La2CuRhO6 in R-3 by r2SCAN (remark: may be too low, without LO-TO splitting) -> high-frequency edge of the phonon DOS 583 cm-1
Gd2RuAl3 in P6_3/mmc by r2SCAN -> plasma energy ħω_p 2.78 eV, RMS Fermi velocity 3.32 ×10⁵ m/s, interconnect figure of merit ρλ 22.9 ×10⁻¹⁶ Ω m², plasma frequency along the direction where it is lowest 2.78 eV, Drude plasma energy (maximum over directions) 2.79 eV, ρλ along the most favorable axis 22.0 ×10⁻¹⁶ Ω m²
Mn3Sn in P6_3/mmc, +2.4% shear, axes [0001] and [1-100] by PBEsol -> calculated Eg 0.00 eV
marcasite FeS2 in Pnnm, (100) surface, ending in S over Fe, from the bulk band edges by HSE06 -> surface ionization energy 6.38 eV
anatase (titanium(IV) oxide) by mBEEF -> calculated Eg 2.62 eV [observed: band gap = 3.2 eV (anatase, bulk)]
Sr2Y2O5 in Cmcm by r2SCAN -> bulk modulus B 119 GPa
LiUO2(AsO4)·4H2O in P4/n, electron carriers by r²SCAN + SOC (remark: The electrons are so heavy that they may hop rather than move in bands, which the calculation assumes) -> thermopower at 600 K for a doping level of 1e+18 cm⁻³ -890 uV/K, thermopower at 600 K for a doping level of 1e+19 cm⁻³ -692 uV/K, thermopower at 600 K for a doping level of 1e+20 cm⁻³ -494 uV/K, thermopower at 600 K for a doping level of 1e+21 cm⁻³ -299 uV/K
SrAlO(BO3) in Pccn by r2SCAN -> rms vibrational amplitude of B in the a direction at 298 K 0.082 Å, root-mean-square displacement of boron atoms along b at 298 K 0.090 Å, u_rms,∥c(B, 298 K) 0.090 Å, rms vibrational amplitude of O in the a direction at 298 K 0.098 Å, root-mean-square displacement of oxygen atoms along b at 298 K 0.098 Å, u_rms,∥c(O, 298 K) 0.116 Å